According to optPBE-vdW, Ga2SeTe2 in R-3m, No. 166 (at the lattice parameters of Sb2SeTe2) has a DOS near E_F (about ±0.2 eV) of 0.668 states/eV per atom.
According to HSE06+BSE, Na2AlH5 in P4/mmm, No. 123 has a binding energy of the first direct exciton of 0.721 eV.
At the r2SCAN meta-GGA level, ordered ScGe0.5Si0.5 in P21/m, No. 11 shows an absorption cross section per particle volume (C_abs/V) for a small sphere immersed in water, 400 to 700 nm of 13 μm²/μm³ and an absorption cross section per particle volume (C_abs/V) for a small sphere immersed in water, 700 to 1350 nm of 7.5 μm²/μm³.
At the r2SCAN meta-GGA level, ScRh2Sb2 in Pmmn, No. 59 shows a formation enthalpy of -0.74 eV per atom.